DFT results

r2SCAN shifted to the HSE06 gap predicts that K4SnO3 [Pbca] has a refractive index in the long-wavelength limit of 1.85, an ε∞ of 3.40, a real refractive index (589 nm) of 1.94, a birefringence Δn at long wavelengths of 0.045, a birefringence value (Δn) at λ = 589 nm of 0.073 and a constringence of 9.9.
r2SCAN+rVV10 predicts that Ag2MgInSe4 [I-4] has a reflectance at a wavelength of 450 nm of 23 %, a reflectance at a wavelength of 550 nm of 15 %, a reflectance at a wavelength of 633 nm of 13 % and a reflectance at a wavelength of 650 nm of 12 %.
r2SCAN+rVV10 gives TlPdTe [C2/m] a density of electronic states at εF of 0.27 per eV per atom.
r2SCAN+rVV10 gives a Rb2AgErCl6(100) slab [Fm-3m] a surface energy σ of 0.3 J m⁻².
a dielectric-dependent hybrid + SOC gives CaSnO3/KNbO3 on PrScO3(001) (remark: this method failed a lab check: barrier for electrons) a conduction band offset Ec(KNbO3) − Ec(CaSnO3) of -0.927 eV.
r2SCAN+U and HSE06 predicts that CaLa2VO6 [P21/c] has a frequency of the highest polar LO mode of 691 1/cm.
r2SCAN + SOC predicts that free carriers (electrons) in CaZn7O8 [P3m1] has a Seebeck coefficient α for a doping density of 1e+18/cm³ at 900 K of -454 μV K⁻¹, a Seebeck coefficient α for a doping density of 1e+19/cm³ at 900 K of -260 μV K⁻¹ and a Seebeck coefficient α for a doping density of 1e+20/cm³ at 900 K of -102 μV K⁻¹.
r2SCAN gives SrCaAgSn [F-43m] a volume of 29 Å³/atom.
r2SCAN predicts that TiCo2Zn [Fm-3m] has an imaginary part of the interband dielectric function at 3 eV of 24 and an imaginary part of the interband dielectric function at 5 eV of 6.9.
r2SCAN gives ordered Mg0.8Zn0.2S [R-3m] a frequency of the lowest Γ-point optical mode (negative values denote imaginary frequencies) of 71.95 1/cm, a mean clamped-ion dielectric constant of 5.426, a static refractive index n(0) averaged over directions of 2.329 and a linear birefringence (e-ray index minus o-ray index) of -0.028.
r2SCAN+rVV10 gives melt-quenched amorphous (Ta2O5)0.29(Al2O3)0.237(HfO2)0.473 (remark: a learned potential made the glass) an electronic dielectric constant of 3.84 and a static dielectric constant κ of 14.2.
r2SCAN predicts that YTi2Si4 [Immm] has a compression modulus of 124 GPa.
r2SCAN+SOC predicts that the (110) surface of GeSiC [I41md] (4.7 Å film) has an E_vac − E_CBM of 3.2 eV.
r2SCAN+rVV10 gives calcium(100) (Fm-3m) on yttrium orthosilicate (11-1) (C2/c) (remark: this method failed a lab check: work of separation) a work of interfacial separation of 1.13 J m⁻².
PBEsol predicts that CdHg2Zn3Se6 [P3m1] (remark: without LO-TO splitting) has a top zone-centre optical mode of 229 1/cm.
r2SCAN with HSE06 band edges gives a Sn-for-Bi substitution in Sr2Bi2O2S3 [C2/m] (in the growth that favours it most) a charge-state +1 formation energy (EF at the VB maximum) of 0.33 eV and a charge-state -1 formation energy (EF at the VB maximum) of 1.95 eV.
r2SCAN gives the (112) surface of Ba3Cu2O5 [Immm] (ending in half a plane of BaO over Cu) an occupied surface-state energy relative to the VBM of 0.28 eV, a lowest empty surface level below the bottom of the conduction band of 0.17 eV and a mean in-plane tensile surface stress of 0.2 N/m.
r2SCAN+rVV10 with HSE06 band edges predicts that P63/mmc Re(0001) on Pa-3 SrN2O6(111) (remark: this method failed a lab check: a barrier's change between two metals on one substrate) has a φBn of 1.34 eV and a φBp of 4.44 eV.
LDA predicts that hexagonal palladium silicide has a near-Fermi-level density of states (DOS, window half-width ≈ 0.2 eV) of 0.211 states/eV per atom.
r2SCAN predicts that LuAgS2 [I4_1/amd] has a hull distance of 25 meV/atom, an E_coh of 4.76 eV/atom and a crystallographic density Dx of 6.84 g/cm3.
r2SCAN shifted to the HSE06 gap predicts that BaLa2H8 [Immm] has a refractive index na at 589 nm of 2.57, a refractive index along the b axis at 589 nm of 2.67 and a refractive index nc at 589 nm of 2.52.
PET-OMat-S+D3(BJ) (machine-learned potential) gives CsKGe2As2 [P3m1] a G_VRH of 18.76 GPa, an E_VRH of 46.47 GPa, a C11 of 51.74 GPa, a C12 of 19.25 GPa, a C13 of 17.11 GPa and a C33 of 56.02 GPa.
PBEsol predicts that InPbSb2 [R-3m] has a Debye temperature from elastic constants of 168.0 K.
r2SCAN+rVV10 predicts that Cs2CdZn2S4 [C2/m] has an effective mass of holes in the b direction of 0.40 m0, an effective hole mass along a direction tilted 4° from the normal to the a–b plane of 7.4 m0 and a hole mass 4° off the a-axis of 39 m0.